Computed values

| compound | symmetry | functional | result |
|---|---|---|---|
| zinc-blende CdTe | F-43m | PBE | volume of the unit cell 290.3 Å³; number of formula units Z 4 |
| PbSnTe$_2$ | P4/mmm | PET-OMAD-S (machine-learned potential) | volume of the unit cell 129.3 Å³; number of formula units Z 1 |
| Ba$_2$LaO$_6$Ta | R-3 | r²SCAN | volume of the unit cell (hexagonal axes, Z = 3) 485.9 Å³ |
| AgCuK$_4$Sb$_2$ | C2/m | r²SCAN | volume of the unit cell 533.6 Å³; number of formula units Z 2; volume per atom 33.35 Å³ |
| CrCu$_{15}$Mg$_8$O$_{32}$ | C2/m | r2SCAN+U | volume of the unit cell (Z = 2) 1228 Å³ |
| SnTe$_4$ThTl$_2$ | P2/c | r2SCAN+rVV10 | volume of the unit cell (Z = 2) 571.4 Å³ |
| C40 Si$_2$Ta | - | r²SCAN | volume of the unit cell (Z = 3) 129.7 Å³ |
| Au$_6$Cu$_3$Ga$_2$ | P-1 | PBEsol | volume of the unit cell 168.3 Å³; number of formula units Z 1 |
| ordered W$_{0.5}$Mo$_{0.5}$Se$_2$ | P-6m2 | PET-OMAD-S+D3(BJ) (machine-learned potential) | volume of the unit cell 112.5 Å³; number of atoms in the cell 6; volume per atom 18.75 Å³ |
| ZnAc2O4 | I4/mmm | PBEsol | volume of the unit cell (14 atoms) 204.4 Å³ |
| Mg$_3$ScY$_2$ | P4/mmm | r²SCAN | volume of the unit cell (6 atoms) 157.6 Å³ |
| Br$_2$Cl$_2$In$_2$Sn | C2/m | rVV10 | volume of the unit cell (Z = 2) 456.1 Å³ |
| InN$_4$Sc$_2$Y | Cmmm | PBEsol | volume of the unit cell (Z = 2) 197.5 Å³; volume per atom 12.34 Å³ |
| Ti2PtS6 | P-3m1 | rev-vdW-DF2 | volume of the unit cell (9 atoms) 170.1 Å³; volume per atom 18.90 Å³ |
| Cu | Fm-3m | PBE | volume of the unit cell (4 atoms) 47.98 Å³ |
| GeSi$_5$Ti$_2$V | I4mm | PW91 | volume of the unit cell (Z = 2) 256.2 Å³; volume per atom 14.24 Å³ |
| chalcopyrite As$_2$MgSn | I-42d | r²SCAN | volume of the unit cell 442.0 Å³; number of formula units Z 4 |
| TaNi2 | I4/mmm | r²SCAN | volume of the unit cell 77.40 Å³; number of formula units Z 2 |
| Ge$_3$NiY | Cmmm | vdW-DF3-opt2 | volume of the unit cell (20 atoms) 358.2 Å³ |
| In$_2$Se$_2$Te | Cm | r2SCAN+rVV10 | volume of the unit cell 896.4 Å³; number of atoms in the cell 30 |
| Mg2STe | I-42d | r²SCAN | volume of the unit cell (16 atoms) 441.3 Å³; volume per atom 27.58 Å³ |
| Au | Fm-3m | r²SCAN | volume of the unit cell 71.10 Å³; number of atoms in the cell 4; volume per atom 17.78 Å³ |
| LaLuO$_3$ | C2/m | PBEsol | volume of the unit cell (20 atoms) 288.0 Å³; volume per atom 14.40 Å³ |
| K4SnO4 | P-1 | r²SCAN | volume of the unit cell 360.2 Å³; number of atoms in the cell 18; volume per atom 20.01 Å³ |